With r2SCAN, we obtain for Ba2HfSnO6 [R-3m] a unit cell volume (hexagonal axes) of 859.8 Å³, a number of formula units Z of 6 and a volume per atom of 14.33 Å³.
With RPBE, we obtain for beta-quartz GeO2 [P6_222] a unit cell volume (Z = 3) of 156.8 Å³ and a volume per atom of 17.42 Å³.
With PBEsol, we obtain for ScAl3BN5 [Cm] a unit cell volume (20 atoms) of 202.4 Å³.
With SevenNet-l3i5 (machine-learned potential), we obtain for Al5InWO12 [P1] a unit cell volume (19 atoms) of 190.1 Å³.
Calculations on FeZn2Cu [P4/mmm] with HSE06 yield a unit cell volume (4 atoms) of 53.02 Å³.
Calculations on AgSn [Cmcm] with HSE06 (remark: doubtful: it relaxed to a cell whose proportions differ from the given one's by over 8%) yield a unit cell volume of 177.2 Å³, a number of atoms in the cell of 8 and a volume per atom of 22.15 Å³.
Calculations on CaCu5-type LaCo5 [P6/mmm] with PBEsol yield a unit cell volume of 82.56 Å³ and a number of atoms in the cell of 6.
Calculations on BaTeF6 [P21] with r2SCAN+rVV10 yield a unit cell volume of 239.2 Å³ and a number of atoms in the cell of 16.
With r2SCAN+D4, we obtain for Hg3RhSe2F5 [Cm] a unit cell volume of 446.4 Å³, a number of atoms in the cell of 22 and a volume per atom of 20.29 Å³.
With PET-OMat-S (machine-learned potential), we obtain for Pt6Cu3NiAl6 [I4mm] a unit cell volume of 461.7 Å³, a number of formula units Z of 2 and a volume per atom of 14.43 Å³.
With PBEsol, we obtain for Al5N4P [Imm2] a unit cell volume (20 atoms) of 238.6 Å³.
With PET-OMAD-S (machine-learned potential), we obtain for BaCd3F8 [Pm-3m] a unit cell volume of 174.1 Å³ and a number of formula units Z of 1.
Calculations on CsCu4TeSe2 [P21/m] with r2SCAN yield a unit cell volume (Z = 2) of 360.0 Å³ and a volume per atom of 22.50 Å³.
With HSEsol, we obtain for Al2Se3 [Cc] a unit cell volume of 1946 Å³ and a number of formula units Z of 16.
Calculations on LuRh3B [Pm-3m] with r2SCAN yield a unit cell volume of 71.05 Å³ and a number of formula units Z of 1.
With PBEsol, we obtain for SbGaP2 [P-4m2] a unit cell volume of 99.24 Å³, a number of atoms in the cell of 4 and a volume per atom of 24.81 Å³.
Calculations on InGeAsO6 [P4_2nm] with r2SCAN+rVV10 yield a unit cell volume of 184.3 Å³ and a number of formula units Z of 2.
Calculations on PtNiSi [P4_2/mmc] with HSE06 yield a unit cell volume of 83.09 Å³ and a number of formula units Z of 2.
Calculations on Mg2SiO4 [Cmc2_1] with rigid-ion Morse (force field) yield a unit cell volume (28 atoms) of 255.4 Å³ and a volume per atom of 9.122 Å³.
With r2SCAN, we obtain for Sc4AsN3 [Pm-3m] a unit cell volume of 111.3 Å³, a number of formula units Z of 1 and a volume per atom of 13.91 Å³.
With r2SCAN+rVV10, we obtain for Co3AuSn6 [R-3m] a unit cell volume (hexagonal axes) of 572.7 Å³ and a number of atoms in the cell of 30.
Calculations on Ni2PtAu [Pmmm] with r2SCAN yield a unit cell volume (4 atoms) of 54.64 Å³.
Calculations on Ta8Al [I4/mmm] with EAM (force field) yield a unit cell volume (Z = 2) of 326.0 Å³.
Calculations on 2H-NbSe2 with vdW-DF-C09 yield a unit cell volume of 131.4 Å³ and a number of atoms in the cell of 6.
With PBE, we obtain for Sn2GeSeTe2 [P-3m1] a unit cell volume (6 atoms) of 175.3 Å³.
With rev-vdW-DF2, we obtain for K2ZnH4 [Pnma] a unit cell volume of 448.8 Å³ and a number of atoms in the cell of 28.
With PBEsol, we obtain for Zn5STe4 [R3m] a unit cell volume (hexagonal axes) of 784.7 Å³, a number of formula units Z of 3 and a volume per atom of 26.16 Å³.
Calculations on RbHg4P3 [R-3m] with r2SCAN yield a unit cell volume (hexagonal axes, 24 atoms) of 630.3 Å³ and a volume per atom of 26.26 Å³.
With PET-OMat-S (machine-learned potential), we obtain for NaMg3CdP3 [Pmm2] a unit cell volume of 184.3 Å³ and a number of atoms in the cell of 8.
With r2SCAN, we obtain for Ti3Ru [Pm-3n] a unit cell volume of 125.0 Å³, a number of atoms in the cell of 8 and a volume per atom of 15.63 Å³.
Calculations on TbNiGe2 [Cmcm] with r2SCAN yield a unit cell volume (16 atoms) of 281.4 Å³.
With rVV10, we obtain for MnCl2 [C2/m] a unit cell volume of 136.1 Å³ and a number of formula units Z of 2.